1. NaLiN2 (P63/mmc): DFT (r2SCAN) unit cell volume 88.48 Å³, number of formula units Z 2
2. CsRu2As2 (I4/mmm): r2SCAN+D3(BJ)-ATM volume of the conventional unit cell 239.4 Å³, number of atoms in the cell 10, volume per atom 23.94 Å³
3. 1T-TiSe2 (P-3m1): DFT-LDA unit cell volume (3 atoms) 60.30 Å³
4. Cl1 F4 N1 O1 (#108): vdW-DF2 cell volume (Z = 4) 410.8 Å³
5. Mn2 Ni3 (#166): MEAM (force field) cell volume V (hexagonal axes) 173.2 Å³, number of atoms in the cell 15
6. Ga2 Ge3 La4 Sn3 (#5): PET-OMAD-S (machine-learned potential) unit cell volume 612.9 Å³, number of formula units Z 2
7. Ru2 V1 Zr1 (#123): DFT (r2SCAN) cell volume 61.32 Å³, number of atoms in the cell 4
8. C2 Co1 Y1 (#38): DFT (r2SCAN) unit-cell volume 95.44 Å³, number of atoms in the cell 8, volume per atom 11.93 Å³
9. Cu2SnSiP4 (Fmm2): DFT (PBEsol) cell volume 608.8 Å³, number of formula units Z 4, volume per atom 19.03 Å³
10. As1 Ga1 In3 Sb3 (#25): DFT (PBEsol) conventional cell volume 251.8 Å³, number of atoms in the cell 8
11. Rb1 Rh1 S2 (#160): HSEsol+SOC volume of the unit cell (hexagonal axes) 244.1 Å³, number of atoms in the cell 12, volume per atom 20.34 Å³
12. aluminium nitride (#225): rVV10 unit cell volume 68.68 Å³, number of formula units Z 4
13. Ge1 Pd3 Si3 Ti1 (#6): PET-OMAD-S (machine-learned potential) unit cell volume (Z = 1) 119.4 Å³
14. La3 Mg6 O28 Sb7 (#2): DFT (r2SCAN) cell volume (Z = 1) 545.6 Å³
15. Ruddlesden-Popper distrontium titanate: rigid-ion Morse (force field) cell volume V (14 atoms) 193.8 Å³
16. Ba1 Ca1 F7 Ti1 (#14): r2SCAN+U cell volume V (40 atoms) 580.8 Å³
17. V3Cr3C (Fd-3m): DFT (r2SCAN) unit-cell volume 1281 Å³, number of formula units Z 16
18. As2 Cs1 Mg3 P1 Zn1 (#25): PET-OMat-S+D3(BJ) (machine-learned potential) unit cell volume 194.6 Å³, number of formula units Z 1, volume per atom 24.32 Å³
19. MnFeCo2Pb2 (Pmc21): MACE-MPA-0 (machine-learned potential) cell volume 194.4 Å³, number of atoms in the cell 12, volume per atom 16.20 Å³
20. NaLi2AgI4 (I-42m): DFT (r2SCAN) unit cell volume (Z = 2) 579.7 Å³, volume per atom 36.23 Å³
21. Ge3 Si3 Sn2 (#160): DFT-LDA volume of the unit cell (hexagonal axes, 24 atoms) 564.4 Å³
22. Ba2 O9 Sn2 Sr1 Ti1 (#164): DFT (r2SCAN) volume of the conventional unit cell 200.8 Å³, number of formula units Z 1, volume per atom 13.39 Å³
23. ZnPo (F-43m): r2SCAN+rVV10 cell volume 248.6 Å³, number of atoms in the cell 8
24. Pb3 Si2 Sn5 (#8): PET-MAD-S 1.6 (machine-learned potential) volume of the conventional unit cell (Z = 2) 672.7 Å³, volume per atom 33.63 Å³
25. Co1 Ga1 Ru1 V1 (#216): DFT (r2SCAN) conventional cell volume 202.6 Å³, number of formula units Z 4
26. Ca1 Cd1 Ge1 Se3 (#174): DFT (r2SCAN) conventional cell volume 158.7 Å³, number of formula units Z 1, volume per atom 26.45 Å³
27. delta3-molybdenum mononitride: DFT (PBEsol) volume of the unit cell 157.1 Å³, number of formula units Z 8
28. Al2 C4 Mo1 Ti5 (#156): HSE12s cell volume V (Z = 1) 147.2 Å³
29. C2 Ti1 V1 (#123): DFT-LDA volume of the conventional unit cell (4 atoms) 36.52 Å³, volume per atom 9.129 Å³
30. tungsten aluminium boride MAB phase: DFT (r2SCAN) volume of the unit cell 138.4 Å³, number of formula units Z 4, volume per atom 11.53 Å³
31. F2 O1 Pu2 S1 (#115): DFT (PBEsol) unit cell volume 101.7 Å³, number of atoms in the cell 6
32. Li1 S2 (#205): PET-MAD-S 1.6 (machine-learned potential) volume of the unit cell (12 atoms) 224.5 Å³